First-principles data

Cu₃NbP₄O₁₆ in Pm, No. 6 | r²SCAN | nearest neighbours (P–O) 1.47 Å | nearest neighbours (Cu–O) 1.86 Å | nearest neighbours (Nb–O) 1.89 Å
LaPd4Ga2Al in R-3m | r²SCAN | nearest neighbours (Pd–Al) 2.48 Å | nearest neighbours (Pd–Ga) 2.54 Å | nearest neighbours (La–Pd) 3.14 Å
Nb₃MnSe₆ in P6₃22, No. 182 | r²SCAN | nearest neighbours (Nb–Se) 2.60 Å | nearest neighbours (Mn–Se) 2.63 Å
PtRuV₂ in Cmmm, No. 65 | r²SCAN | nearest neighbours (V–Ru) 2.52 Å | nearest neighbours (V–V) 2.57 Å | nearest neighbours (V–Pt) 2.65 Å
Rh₃CoAs₄ in Pm, No. 6 | r²SCAN | nearest neighbours (Rh–As) 2.37 Å | nearest neighbours (Co–As) 2.39 Å
AuNiAgF₆ in P3̄1c, No. 163 | r2SCAN+U | nearest neighbours (Ni–F) 2.01 Å | nearest neighbours (Au–F) 2.15 Å | nearest neighbours (Ag–F) 2.38 Å
ScBa₂HO₃ in I4mm, No. 107 | r²SCAN | nearest neighbours (Sc–O) 2.02 Å | nearest neighbours (Sc–H) 2.38 Å | nearest neighbours (Ba–H) 2.72 Å | nearest neighbours (Ba–O) 2.72 Å
Ga₆Co₆Mg in Immm, No. 71 | r²SCAN | nearest neighbours (Co–Co) 2.46 Å | nearest neighbours (Co–Ga) 2.48 Å | nearest neighbours (Mg–Ga) 2.83 Å
TiFeMgO₄ in P4₁, No. 76 | r2SCAN+U | nearest neighbours (Ti–O) 1.83 Å | nearest neighbours (Fe–O) 2.07 Å | nearest neighbours (Mg–O) 2.08 Å
GaIn₃La₃ in C2/m, No. 12 | r²SCAN | nearest neighbours (In–Ga) 2.79 Å | nearest neighbours (In–In) 2.94 Å | nearest neighbours (La–Ga) 3.34 Å | nearest neighbours (La–In) 3.34 Å
AuTeCl in P2₁/c, No. 14 | r2SCAN+rVV10 | nearest neighbours (Au–Cl) 2.39 Å | nearest neighbours (Au–Te) 2.61 Å
Ga₇AgSr₂ in P4̄m2, No. 115 | r²SCAN | nearest neighbours (Ga–Ga) 2.54 Å | nearest neighbours (Ag–Ga) 2.64 Å | nearest neighbours (Sr–Ga) 3.36 Å
AuPd₅Fe₆ in Immm, No. 71 | r²SCAN | nearest neighbours (Fe–Pd) 2.67 Å | nearest neighbours (Pd–Au) 2.71 Å
InZn₂Rh₄Ti in P4/mmm, No. 123 | r²SCAN | nearest neighbours (Rh–Zn) 2.62 Å | nearest neighbours (Ti–Rh) 2.62 Å | nearest neighbours (Rh–In) 2.69 Å
MnAl2 in C2/c | r²SCAN | nearest neighbours (Mn–Al) 2.64 Å
Zr2Zn3 in Cmcm | r²SCAN | nearest neighbours (Zn–Zn) 2.44 Å | nearest neighbours (Zr–Zn) 2.88 Å
YScPt2 in P21/m | r²SCAN | nearest neighbours (Sc–Pt) 2.64 Å | nearest neighbours (Y–Pt) 2.91 Å
Ba3CaS4 in Cmmm | r2SCAN+rVV10 | nearest neighbours (Ca–S) 2.99 Å | nearest neighbours (Ba–S) 3.12 Å
ordered CuIn₀.₅Al₁.₅ in P4̄m2, No. 115 | r²SCAN | nearest neighbours (Cu–Al) 2.49 Å | nearest neighbours (Cu–In) 2.60 Å
Ca2Pt2Bi in C2/c | r²SCAN | nearest neighbours (Pt–Pt) 2.62 Å | nearest neighbours (Pt–Bi) 2.77 Å | nearest neighbours (Ca–Pt) 2.99 Å
ordered Mg₀.₅Hg₀.₅SiAs₂ in I4̄, No. 82 | r²SCAN | nearest neighbours (Si–As) 2.36 Å | nearest neighbours (Mg–As) 2.60 Å | nearest neighbours (Hg–As) 2.66 Å
BaTbPuO6 in P-31c | r²SCAN | nearest neighbours (Pu–O) 2.00 Å | nearest neighbours (Tb–O) 2.28 Å | nearest neighbours (Ba–O) 2.72 Å
GaLi₂NaSb₂ in Pmc2₁, No. 26 | r²SCAN | nearest neighbours (Li–Sb) 2.73 Å | nearest neighbours (Ga–Sb) 2.75 Å | nearest neighbours (Na–Sb) 3.07 Å
La₂SiCl₂ in P3̄m1, No. 164 | r2SCAN+rVV10 | nearest neighbours (La–Cl) 2.94 Å | nearest neighbours (La–Si) 3.08 Å
AuPt₃Pd in C2/m, No. 12 | r²SCAN | nearest neighbours (Pt–Pt) 2.70 Å | nearest neighbours (Pd–Pt) 2.72 Å | nearest neighbours (Au–Au) 2.75 Å
Sr2BiSe4 in Pbam | r2SCAN+rVV10 | nearest neighbours (Bi–Se) 2.81 Å | nearest neighbours (Sr–Se) 3.08 Å
Pt₄Mg₂Si₃ in Cmce, No. 64 | r²SCAN | nearest neighbours (Pt–Si) 2.39 Å | nearest neighbours (Mg–Pt) 2.81 Å
Rh₄Ce₄Si₃ in C2/c, No. 15 | r²SCAN | nearest neighbours (Rh–Si) 2.42 Å | nearest neighbours (Ce–Rh) 2.79 Å
CrCu₄S₄ in I4̄2m, No. 121 | r²SCAN | nearest neighbours (Cr–S) 2.24 Å | nearest neighbours (Cu–S) 2.30 Å
Cr23C6-type Al₂Ni₂₁B₆ | r²SCAN | nearest neighbours (Ni–B) 2.06 Å | nearest neighbours (Ni–Ni) 2.37 Å | nearest neighbours (Ni–Al) 2.38 Å
Ir₆NiFe₂ in P4₂/mnm, No. 136 | r²SCAN | nearest neighbours (Fe–Ir) 2.62 Å | nearest neighbours (Ni–Ir) 2.63 Å
Y₃Sb₂S in P3̄m1, No. 164 | r2SCAN+rVV10 | nearest neighbours (Y–S) 2.87 Å | nearest neighbours (Y–Sb) 3.03 Å